Calculated properties

CsRb2BiF6 (space group R3, #146) by HSEsol → bulk elastic modulus 23 GPa
orthorhombic perovskite YCoO3 by r2SCAN+U → bulk elastic modulus 219 GPa